Compound	Symmetry	Theory	Remark	Result
GdCBr	No. 12	r2SCAN+rVV10	-	largest atomic moment 6.90 μB; magnetisation 0.00 T; size of the spin polarisation at Fermi level 0.0 %; lead of parallel spins over the best other order -13 meV per magnetic atom
KNiO2	I-42d	r2SCAN+U	-	largest atomic moment 1.81 μB; magnetisation 0.00 T; lead of parallel spins over the best other order -175 meV per magnetic atom
LuY2Pt	No. 62	r²SCAN	the magnetic order is undecided	largest atomic moment 0.04 μB; magnetisation 0.05 T; size of the spin polarisation at Fermi level 21 %; lead of parallel spins over the best other order 3 meV per magnetic atom
Ca2ThMoO6	No. 4	r2SCAN+U	-	largest atomic moment 1.04 μB; magnetisation 0.17 T; lead of parallel spins over the best other order 1 meV per magnetic atom